Computed values

r2SCAN predicts that Zr2TaInC2 (P63/mmc) has a conventional cell volume of 188.5 Å³ and a number of formula units Z of 2.

MACE-MPA-0 (machine-learned potential) gives TaSi7C8 (R3m) a conventional cell volume (hexagonal axes) of 529.3 Å³ and a number of atoms in the cell of 48.